First-principles data

rock-salt AgCl (Fm-3m) | PET-OMAD-S (machine-learned potential) | conventional cell volume (Z = 4): 161.5 Å³